Simulation summary

[r2SCAN+rVV10] C12H12O3S (space group P-1): electron density-of-states effective mass = 6.4 m_0, conduction band effective density of states Nc at 300 K = 4.1e+20 cm⁻³, energy separation to the next conduction band = 0.07 eV, hole effective mass mp* = 7.1 m_0, density of states effective mass of holes = 7.2 m_0, hole effective density of states (Nv) at 300 K = 4.8e+20 cm⁻³
[DFT-r2SCAN] Cu3AsS3 (space group C2/c, No. 15): electron density-of-states effective mass = 1.1 m_0, conduction band effective density of states Nc at 300 K = 2.7e+19 cm⁻³, energy separation to the next conduction band = 0.17 eV, hole effective mass mp* = 1.3 m_0, density of states effective mass of holes = 1.8 m_0, hole effective density of states (Nv) at 300 K = 6.2e+19 cm⁻³
[r2SCAN+rVV10] Tl2PuBrCl4 (space group R-3m, No. 166): electron density-of-states effective mass = 11 m_0, conduction band effective density of states Nc at 300 K = 9.1e+20 cm⁻³, separation between the lowest conduction band and the next one of the same spin = 0.17 eV, hole effective mass mp* = 5.2 m_0, density of states effective mass of holes = 5.0 m_0, hole effective density of states (Nv) at 300 K = 2.8e+20 cm⁻³
[r2SCAN+rVV10] RaPbBr4 (space group P4/mmm, No. 123): electron density-of-states effective mass = 0.45 m_0, conduction band effective density of states Nc at 300 K = 7.6e+18 cm⁻³, energy separation to the next conduction band = 1.55 eV, hole effective mass mp* = 1.3 m_0, density of states effective mass of holes = 3.6 m_0, hole effective density of states (Nv) at 300 K = 1.7e+20 cm⁻³